PBEsol predicts that Pd3Pt3Fe in Cm, No. 8 has a unit cell volume (14 atoms) of 201.8 Å³ and a volume per atom of 14.41 Å³.

PET-OMAD-S (machine-learned potential) predicts that SiGe in P3m1, No. 156 has a unit cell volume of 169.8 Å³ and a number of formula units Z of 4.

PET-OMAD-S+D3(BJ) (machine-learned potential) predicts that SnAg2S2Te in Cmc2_1, No. 36 has a unit cell volume of 606.1 Å³ and a number of atoms in the cell of 24.

r²SCAN gives dolomite-type SrSnB2O6 in R-3, No. 148 a unit cell volume (hexagonal axes) of 357.6 Å³ and a number of formula units Z of 3.

r2SCAN+rVV10 predicts that BiAlS3 in Pm has a unit cell volume of 236.9 Å³ and a number of atoms in the cell of 10.

PBE predicts that C15 LaRh2 in Fd-3m has a unit cell volume (24 atoms) of 457.5 Å³ and a volume per atom of 19.06 Å³.

optB88-vdW gives SnSSe in P6_3mc, No. 186 a unit cell volume of 148.5 Å³ and a number of atoms in the cell of 6.

vdW-DF2 gives InSb2Se4Br in C2/m a unit cell volume of 1023 Å³, a number of atoms in the cell of 32 and a volume per atom of 31.96 Å³.

MACE-MPA-0 (machine-learned potential) gives TiLi4S4 in I-42m, No. 121 a unit cell volume of 382.7 Å³, a number of formula units Z of 2 and a volume per atom of 21.26 Å³.

PBEsol gives Nb4Ta3Zr in P4/mmm, No. 123 a unit cell volume (8 atoms) of 144.3 Å³.

r²SCAN gives AlAgF5 in Immm, No. 71 a unit cell volume of 180.2 Å³ and a number of formula units Z of 2.

GFN1-xTB (tight binding) gives CSi7 in Cm, No. 8 a unit cell volume (16 atoms) of 302.1 Å³ and a volume per atom of 18.88 Å³.

PET-MAD-S 1.6 (machine-learned potential) gives AgCuAl2 in Imm2 a unit cell volume of 120.0 Å³ and a number of formula units Z of 2.

PET-OMat-S (machine-learned potential) gives GaAl3N4 in P3m1 a unit cell volume of 87.26 Å³ and a number of formula units Z of 1.

r2SCAN+rVV10 gives Mg4TeSe2S in P-4m2 a unit cell volume of 214.0 Å³, a number of formula units Z of 1 and a volume per atom of 26.75 Å³.

revTPSS predicts that In2GaN3 in P3m1 has a unit cell volume of 86.46 Å³ and a number of formula units Z of 1.